compound  symmetry  system  theory  remark  result
PtCoO2  R-3m  -3% uniaxial strain along [1-100], other dimensions held  r2SCAN meta-GGA  -  mean nearest-neighbour (NN) spacing 1.900 Å; min. Co–1NN distance 1.870 Å; maximum distance from Co to its first-shell neighbors 1.883 Å
hexagonal Al$_{3}$PdZr$_{2}$  P6$_{3}$/mmc, No. 194  -  r2SCAN meta-GGA  -  interband ε$_{2}$ at 0.5 eV 61; interband ε$_{2}$ at 0.75 eV 51; interband ε$_{2}$ at 1 eV 34; interband ε$_{2}$ at 1.25 eV 27; interband ε$_{2}$ at 1.5 eV 21; interband ε$_{2}$ at 2 eV 20
tetragonal Pb$_{2}$ZrTiO$_{6}$ (100) [perovskite (110)]/γ-Bi$_{2}$MoO$_{6}$ (100) junction  -  -  r2SCAN+rVV10  -  minimum atom–atom distance between film and substrate 1.91 Å
orthorhombic BiSr$_{3}$O$_{3}$Cl$_{3}$  Pnma, No. 62  -  r2SCAN meta-GGA  -  root mean square displacement (RMSD) of Sr along the crystallographic a axis at 298 K 0.109 Å; Sr rms displacement from equilibrium along b, ⟨u_b²⟩^(1/2), at 298 K 0.110 Å; u$_{rms}$,∥c(Sr, 298 K) 0.123 Å; root mean square displacement (RMSD) of Bi along the crystallographic a axis at 298 K 0.101 Å; Bi rms displacement from equilibrium along b, ⟨u_b²⟩^(1/2), at 298 K 0.103 Å; u$_{rms}$,∥c(Bi, 298 K) 0.100 Å
tetragonal Pt$_{3}$CrSr$_{2}$As$_{4}$  P$\bar{4}$m2, No. 115  -  r2SCAN meta-GGA  -  average Bader volume per Sr atom 17.9 Å3; average Bader volume per Cr atom 14.1 Å3; average Bader volume per Pt atom 23.4 Å3; average Bader volume per As atom 20.1 Å3
monoclinic Tl$_{2}$Cs$_{2}$Sb  C2/c, No. 15  -  r2SCAN+rVV10  -  average Bader volume per Cs atom 41.3 Å3; average Bader volume per Tl atom 40.0 Å3; average Bader volume per Sb atom 47.4 Å3
PrCuO2  R-3m  -  r2SCAN meta-GGA  4f levels left out  E above hull 35 meV/atom; ρ 5.55 g cm⁻³
cubic Mn$_{3}$GeN  Pm$\bar{3}$m, No. 221  -  r2SCAN meta-GGA  -  volume per atom 12.8 Å³ per atom
orthorhombic WV$_{2}$Ta$_{3}$  Cmmm, No. 65  -  MS1  -  D(E) averaged from about 0.2 eV below to about 0.2 eV above E$_{F}$ 1.310 states/eV per atom
BeCd4S5  R3m  -  PET-OMat-S (machine-learned potential)  -  ΔH$_{f}$ -0.64 eV/atom
rhombohedral PtBa$_{4}$O$_{6}$  R$\bar{3}$c, No. 167  calculated at 300 K  r2SCAN meta-GGA  -  third-order force as a percentage of the second-order force for classical thermal displacements 18; 100 × τ$_{4ph}$⁻¹/τ$_{total}$⁻¹ for heat-carrying modes 5; percentage of lattice thermal conductivity from wave-like tunnelling 11
orthorhombic GaCoY(101) surface  Pnma, No. 62  -  r2SCAN meta-GGA  -  r2SCAN molecular adsorption energy of N$_{2}$ -1.42 eV